Pt2GeSn [Pmmn, no. 59] by DFT-PBEsol => unit cell volume (8 atoms) 147.5 Å³, volume per atom 18.43 Å³
Mg2HgZnS4 [P3m1, no. 156] by MACE-MPA-0 (machine-learned potential) => unit cell volume 187.0 Å³, number of formula units Z 1, volume per atom 23.37 Å³